{"formula": "Be4TeSe3", "sg": "Amm2, #38", "xc": "r2SCAN", "mean distance from Te to its 4 nearest neighbours [Å]": 2.396}